crystal, symmetry, theory, result
Rh₄Sb₃As, Pm, r2SCAN, unit-cell volume 143.3 Å³; number of atoms in the cell 8; volume per atom 17.91 Å³
NbW₂Mo, F4̄3m, PBEsol, unit-cell volume (Z = 4) 255.2 Å³
RhPtGe, F4̄3m, r2SCAN, unit-cell volume (Z = 4) 190.4 Å³
W₂In₂BC, Amm2, PBEsol, unit-cell volume (12 atoms) 174.3 Å³
Ba₄H₆O, P4₂/nmc, r2SCAN, unit-cell volume 498.1 Å³; number of formula units Z 2
VMnGa₂, P4/mmm, r2SCAN, unit-cell volume 56.60 Å³; number of formula units Z 1
Na₂BeF₄, I4/m, r2SCAN, unit-cell volume 1055 Å³; number of atoms in the cell 56
NbMo₂, I4/mmm, PBE, unit-cell volume (6 atoms) 99.04 Å³